compound  symmetry  system  functional  result
monoclinic Sr2LaZn2As4  C2/m, No. 12  -  r²SCAN+rVV10  mean Bader charge on strontium atoms 1.44 e; mean Bader charge on lanthanum atoms 1.57 e; mean Bader charge on zinc atoms 0.42 e; mean Bader charge on arsenic atoms -1.32 e
cubic HfTi3C4  Pm-3m, No. 221  -  r²SCAN  ε″ (interband, 0.5 eV) 37; ε″ (interband, 0.75 eV) 32; ε″ (interband, 1 eV) 26; ε″ (interband, 1.25 eV) 21; ε″ (interband, 1.5 eV) 18; ε″ (interband, 2 eV) 17
orthorhombic UMoC2 (001) surface  Pnma, No. 62  11.0 Å film  LDA+SOC  electron work function 5.02 eV
tetragonal NiPt4  I4/m, No. 87  -  r²SCAN  density 19.2 g/cc
Tb2InGe2  P4/mbm  -  r²SCAN  K_0 74 GPa
hafnium zirconate  Cmmm, No. 65  -  r²SCAN  highest polar longitudinal optical phonon frequency 742 cm⁻¹
tetragonal Mn2NiIr9  P4/mmm, No. 123  -  r²SCAN  Mn 3d orbital occupancy per atom 5.6; E_F-referenced center of mass of the occupied Mn 3d partial DOS -3.03 eV; Ni 3d orbital occupancy per atom 8.7; E_F-referenced center of mass of the occupied Ni 3d partial DOS -2.61 eV; Ir 5d orbital occupancy per atom 7.9; E_F-referenced center of mass of the occupied Ir 5d partial DOS -3.66 eV
orthorhombic ZrW6Mo5  Immm, No. 71  -  r²SCAN  ħω_p 5.89 eV; rms band velocity at the Fermi level 7.15 ×10⁵ m/s; product of electrical resistivity ρ and carrier mean free path λ 10.9 ×10⁻¹⁶ Ω m²; lowest plasma frequency ω_p 5.66 eV; Drude plasma energy (maximum over directions) 6.02 eV; best-axis ρλ 10.4 ×10⁻¹⁶ Ω m²